Q: What does PET-OMAD-S (machine-learned potential) give for Y2In2Se [C2/m]?
A: The unit cell volume is 248.6 Å³, the number of atoms in the cell is 10 and the volume per atom is 24.86 Å³.

Task: estimate the DFT-PBEsol result for HfO2 [P42/nmc].
Answer: unit cell volume 65.73 Å³ and number of atoms in the cell 6

Q: What does DFT-PBEsol give for CdZn2S3 [P63mc]?
A: The unit cell volume is 251.3 Å³ and the number of atoms in the cell is 12.

Q: What does DFT-r2SCAN give for Ni2OsIr2 [C2/m]?
A: The unit cell volume (Z = 2) is 127.6 Å³.